{"compound": "CuBS2", "space_group": "Pca21", "method": "r²SCANh", "unit-cell volume [Å³]": 450.6, "number of formula units Z": 8, "volume per atom [Å³]": 14.08}
{"compound": "CdInAlTe4", "space_group": "P3m1", "method": "DFT-HSE06", "unit-cell volume [Å³]": 244.0, "number of atoms in the cell": 7}
{"compound": "GaAl3As4", "space_group": "P3m1", "method": "DFT-r2SCAN", "unit-cell volume [Å³]": 182.9, "number of formula units Z": 1}
{"compound": "Ni20Sn3B6", "space_group": "Fm-3m", "method": "DFT-r2SCAN", "unit-cell volume [Å³]": 1183, "number of atoms in the cell": 116, "volume per atom [Å³]": 10.20}
{"compound": "Sc3CoAl3Sn2", "space_group": "P-62m", "method": "optB88-vdW", "unit-cell volume (9 atoms) [Å³]": 172.3, "volume per atom [Å³]": 19.14}
{"compound": "delta-SrSiO3", "method": "r²SCAN+rVV10", "unit-cell volume [Å³]": 418.5, "number of atoms in the cell": 30}
{"compound": "BiAl2I7", "space_group": "P21/m", "method": "r²SCAN+D4", "unit-cell volume [Å³]": 855.2, "number of atoms in the cell": 20}
{"compound": "MnPdNi3", "space_group": "C2", "method": "DFT-PBEsol", "unit-cell volume (10 atoms) [Å³]": 118.2}
{"compound": "Cu3Co2PtNi2", "space_group": "Fmmm", "method": "PET-OMat-S (machine-learned potential)", "unit-cell volume (32 atoms) [Å³]": 381.6, "volume per atom [Å³]": 11.92}
{"compound": "C6H5N3O3", "space_group": "P21/c", "method": "r²SCAN+rVV10", "unit-cell volume (68 atoms) [Å³]": 687.5, "volume per atom [Å³]": 10.11}
{"compound": "KBa2Ta3O10", "space_group": "Amm2", "method": "DFT-r2SCAN", "unit-cell volume [Å³]": 463.4, "number of formula units Z": 2}
{"compound": "Fe3AlSiGe", "space_group": "P4mm", "method": "PET-OMat-S (machine-learned potential)", "unit-cell volume (6 atoms) [Å³]": 68.12, "volume per atom [Å³]": 11.35}